First-principles data

At the DFT (r2SCAN) level, Sr2AgO2Br (R-3m) shows a unit-cell volume (hexagonal axes, Z = 3) of 419.0 Å³ and a volume per atom of 23.28 Å³.
At the MACE-MPA-0 (machine-learned potential) level, LuGaAl2O6 (R3) shows a volume of the conventional unit cell (hexagonal axes) of 304.3 Å³ and a number of atoms in the cell of 30.
According to DFT (LDA), Li4ClI3 (P3m1) has a volume of the unit cell of 214.3 Å³ and a number of formula units Z of 1.
According to MACE-MPA-0 (machine-learned potential), YZrO2 (P4/mmm) has a unit-cell volume of 54.10 Å³ and a number of atoms in the cell of 4.
At the PET-OMat-S (machine-learned potential) level, Sn (Fm-3m, cubic) shows a cell volume V of 112.0 Å³, a number of atoms in the cell of 4 and a volume per atom of 28.00 Å³.
According to r2SCANh, geikielite (MgTiO<sub>3</sub>) has a volume of the unit cell (hexagonal axes, Z = 6) of 304.5 Å³ and a volume per atom of 10.15 Å³.
According to DFT (LDA), ZrSn2Ga (I4/mmm) has a cell volume of 164.3 Å³ and a number of formula units Z of 2.
At the DFT (r2SCAN) level, double perovskite Y<sub>2</sub>NiMnO<sub>6</sub> shows a unit-cell volume (Z = 2) of 215.4 Å³ and a volume per atom of 10.77 Å³.
According to DFT (r2SCAN), AgZnGa6 (C2/m) has a conventional cell volume (16 atoms) of 291.5 Å³.
At the DFT-PBEsol level, PtCd<sub>2</sub> (Cmcm, orthorhombic) shows a unit cell volume (Z = 4) of 211.1 Å³ and a volume per atom of 17.59 Å³.
At the r2SCAN+D4 level, chalcopyrite MgSiAs<sub>2</sub> shows a unit cell volume of 369.9 Å³ and a number of atoms in the cell of 16.
At the SevenNet-l3i5 (machine-learned potential) level, Ti2CrH2 (I4/mmm) shows a cell volume (Z = 2) of 104.3 Å³.
According to DFT (r2SCAN), SrCd<sub>2</sub>PtPb (I4mm, tetragonal) has a volume of the conventional unit cell of 258.2 Å³ and a number of atoms in the cell of 10.
At the r2SCAN+rVV10 level, Sr<sub>2</sub>AuP (R3m, rhombohedral) shows a unit cell volume (hexagonal axes) of 374.3 Å³ and a number of atoms in the cell of 12.
At the r2SCAN+rVV10 level, NaMgSbTe<sub>3</sub> (P2<sub>1</sub>/m, monoclinic) shows a cell volume of 393.7 Å³ and a number of formula units Z of 2.
According to DFT (r2SCAN), CuAu<sub>4</sub>Zn<sub>2</sub>Sn (R-3m, rhombohedral) has a unit cell volume (hexagonal axes) of 414.7 Å³ and a number of atoms in the cell of 24.
At the DFT (r2SCAN) level, CsLiWO<sub>4</sub> (I-4, tetragonal) shows a volume of the unit cell (14 atoms) of 288.7 Å³.
At the DFT (r2SCAN) level, Zn2SiGeSb4 (Pc) shows a unit-cell volume (16 atoms) of 448.5 Å³.
At the DFT (r2SCAN) level, Ti<sub>2</sub>Co<sub>5</sub>Cu (I4/mmm, tetragonal) (remark: doubtful) shows a cell volume (Z = 2) of 185.7 Å³.
According to DFT (r2SCAN), Ga<sub>8</sub>C (C2, monoclinic) has a unit cell volume (Z = 12) of 1973 Å³.
At the AM05 level, CdZn<sub>2</sub>S<sub>3</sub> (P3m1, trigonal) shows a cell volume V of 129.3 Å³ and a number of formula units Z of 1.
According to MACE-MPA-0 (machine-learned potential), Ca<sub>2</sub>HgGe (Fm-3m, cubic) has a volume of the conventional unit cell (16 atoms) of 410.2 Å³ and a volume per atom of 25.63 Å³.
According to DFT (r2SCAN), MnFe<sub>3</sub>Al (P2<sub>1</sub>/c, monoclinic) has a cell volume (Z = 4) of 251.8 Å³ and a volume per atom of 12.59 Å³.
At the r2SCAN+rVV10 level, SnTeH<sub>2</sub> (R-3m, rhombohedral) shows a unit cell volume (hexagonal axes) of 387.8 Å³ and a number of formula units Z of 6.
According to hybrid DFT (HSE06), Ag<sub>2</sub>CdSnSe<sub>2</sub>Te<sub>2</sub> (C2, monoclinic) has a unit cell volume (16 atoms) of 496.4 Å³.
At the r2SCAN+rVV10 level, C<sub>8</sub>H<sub>12</sub>BClN<sub>4</sub>Se<sub>2</sub>Zn (P-1, triclinic) shows a volume of the unit cell (58 atoms) of 637.4 Å³.
At the SG4 level, YNi<sub>4</sub>Ge (Cmmm, orthorhombic) shows a unit cell volume of 162.9 Å³ and a number of atoms in the cell of 12.
According to EAM (force field), Pt<sub>2</sub>Al<sub>3</sub> (P-3m1, trigonal) has a volume of the unit cell of 82.02 Å³ and a number of atoms in the cell of 5.
At the PET-MAD-S 1.6 (machine-learned potential) level, CdZnSeTe (P3m1, trigonal) shows a unit cell volume of 114.9 Å³ and a number of atoms in the cell of 4.
At the r2SCAN0 level, KAlSi<sub>3</sub>O<sub>8</sub> (Cm, monoclinic) shows a unit-cell volume of 715.0 Å³ and a number of formula units Z of 4.
According to BLYP, Cu3PS4 (P-43m) has a cell volume of 154.4 Å³ and a number of atoms in the cell of 8.
At the MACE-MPA-0 (machine-learned potential) level, PbCO<sub>3</sub> (R3m, rhombohedral) shows a cell volume (hexagonal axes) of 210.8 Å³ and a number of formula units Z of 3.